* YCuSn in P63mc: DFT (r2SCAN) ρ 6.98 g/cm3, cohesive energy 4.43 eV per atom, D(EF) 0.12 per eV per atom
* FeThBr₆ (iron thorium bromide) in P1̄: r2SCAN+U ρ 4.96 g/cm3, energy relative to the most stable decomposition products 69 meV/atom